Calculated properties

Calculations on CrMoSi2C4 in P3m1 with PET-OMat-S (machine-learned potential) yield a volume of the unit cell (16 atoms) of 179.2 Å³.
With r2SCAN+U, we obtain for Li2ZnMo2O5 in Cm, monoclinic a volume of the unit cell of 211.4 Å³ and a number of atoms in the cell of 20.
With DFT (r2SCAN), we obtain for Mn6Fe4Ge5Si in P1, triclinic a conventional cell volume (16 atoms) of 213.1 Å³ and a volume per atom of 13.32 Å³.
Calculations on VNbC2 in P4/mmm, tetragonal with RPBE yield a volume of the unit cell of 41.66 Å³ and a number of atoms in the cell of 4.
Calculations on Ti4GeC2Sb in P-6m2, hexagonal with DFT (r2SCAN) yield a volume of the conventional unit cell (8 atoms) of 112.9 Å³ and a volume per atom of 14.11 Å³.
Calculations on Mg2GeSiAs4 in I-4 with DFT (PBEsol) yield a cell volume of 383.1 Å³, a number of atoms in the cell of 16 and a volume per atom of 23.94 Å³.
Calculations on germanium monophosphide in R-3m, rhombohedral with rev-vdW-DF2 yield a unit-cell volume (hexagonal axes) of 260.4 Å³, a number of atoms in the cell of 12 and a volume per atom of 21.70 Å³.
Calculations on CmPt in Pnma with DFT (r2SCAN) yield a unit cell volume of 184.6 Å³ and a number of atoms in the cell of 8.
With rVV10, we obtain for PbSe in I4/mmm a volume of the unit cell (Z = 2) of 121.2 Å³.
Calculations on Bi2ZnMnO6 in P4mm, tetragonal with r2SCAN+U yield a unit-cell volume of 128.2 Å³ and a number of atoms in the cell of 10.
Calculations on CdHgS2 in R3m, rhombohedral with Stillinger-Weber (force field) yield a conventional cell volume (hexagonal axes) of 299.8 Å³ and a number of formula units Z of 3.
Calculations on SrSnO2 in P4mm, tetragonal with rev-vdW-DF2 yield a volume of the conventional unit cell of 67.74 Å³ and a number of atoms in the cell of 4.
With DFT (r2SCAN), we obtain for ordered Hf0.5Ti0.5O2 in Pmmn, orthorhombic a conventional cell volume of 125.7 Å³ and a number of atoms in the cell of 12.
Calculations on Sr2MgSbAs in Cmc21, orthorhombic with PET-OMat-S (machine-learned potential) yield a cell volume V (Z = 4) of 640.1 Å³.
With r2SCAN+U, we obtain for Ca2CuSb2O8 in C2/m a unit-cell volume (Z = 2) of 342.9 Å³.
With DFT (r2SCAN), we obtain for ScNi3PtAu in R3m, rhombohedral a cell volume V (hexagonal axes) of 250.9 Å³ and a number of formula units Z of 3.